{"compound": "CoIr2Ru", "space_group": "Cm, monoclinic", "method": "optB88-vdW", "remark": "another spin order may be lower", "total spin moment [μB per formula unit]": 1.24}
{"compound": "Mg2O6SbV", "space_group": "R3, rhombohedral", "method": "r2SCAN+U", "total spin moment [μB per formula unit]": 0.00}
{"compound": "orthorhombic MnP", "method": "r2SCAN", "remark": "other calculations of this phase find no net moment", "total spin moment [μB per formula unit]": 1.62}
{"compound": "MoNiO4", "space_group": "Cmcm, orthorhombic", "method": "r2SCAN+U+rVV10", "total spin moment [μB per formula unit]": 0.00}
{"compound": "CdF6Pb", "space_group": "R-3, rhombohedral", "method": "r2SCAN", "total spin moment [μB per formula unit]": 0.00}
{"compound": "AsCl5", "space_group": "Pmmn, orthorhombic", "method": "r2SCAN+rVV10", "total spin moment [μB per formula unit]": 0.00}
{"compound": "UAl3", "space_group": "Pm-3m", "method": "vdW-DF2", "remark": "in its own antiferromagnetic order", "total spin moment [μB per formula unit]": 0.00}
{"compound": "Mg7Ge4", "space_group": "P-43m", "method": "r2SCAN", "total spin moment [μB per formula unit]": 0.00}
{"compound": "LaHfSbO6", "space_group": "R-3m", "method": "r2SCAN+rVV10", "total spin moment [μB per formula unit]": 0.00}
{"compound": "LiO2V", "space_group": "C2/m, monoclinic", "method": "r2SCAN+U", "remark": "the magnetic order is undecided", "total spin moment [μB per formula unit]": 0.00}
{"compound": "AuNi5Pd2", "space_group": "Cmmm, orthorhombic", "method": "vdW-DF-cx", "remark": "another spin order may be lower", "total spin moment [μB per formula unit]": 3.79}
{"compound": "Br6IrTi", "space_group": "C2/c, monoclinic", "method": "LDA", "remark": "another spin order may be lower", "total spin moment [μB per formula unit]": 1.00}
{"compound": "CsMnO2", "space_group": "Pbca", "method": "r2SCAN+U", "total spin moment [μB per formula unit]": 4.0}
{"compound": "Ca3SiO", "space_group": "P63/mmc", "method": "HSE06", "total spin moment [μB per formula unit]": 0.00}
{"compound": "B2CoFe", "space_group": "Amm2, orthorhombic", "method": "revTPSS", "remark": "other calculations of this phase find no net moment", "total spin moment [μB per formula unit]": 0.94}
{"compound": "HgAuTe2", "space_group": "R-3m", "method": "r2SCAN+rVV10", "total spin moment [μB per formula unit]": 0.00}
{"compound": "CrNY2", "space_group": "R-3m, rhombohedral", "method": "rSCAN", "remark": "another spin order may be lower", "total spin moment [μB per formula unit]": 3.06}
{"compound": "MgRuSi", "space_group": "P4/nmm, tetragonal", "method": "LDA", "total spin moment [μB per formula unit]": 0.00}
{"compound": "LuHfN2Cl", "space_group": "P3m1", "method": "r2SCAN+rVV10", "total spin moment [μB per formula unit]": 0.00}
{"compound": "Co2MgV", "space_group": "P4/mmm, tetragonal", "method": "r2SCAN", "remark": "other calculations of this phase find no net moment", "total spin moment [μB per formula unit]": 1.32}
{"compound": "Cu3Au-type Pt3Sn", "method": "PBE", "total spin moment [μB per formula unit]": 0.00}
{"compound": "B2O6TaTl", "space_group": "Pmn2_1, orthorhombic", "method": "r2SCAN", "total spin moment [μB per formula unit]": 0.00}
{"compound": "VRuGe", "space_group": "P-3m1", "method": "r2SCAN", "total spin moment [μB per formula unit]": 0.53}
{"compound": "PdMnBO4", "space_group": "Pnma", "method": "r2SCAN", "remark": "another spin order may be lower", "total spin moment [μB per formula unit]": 4.00}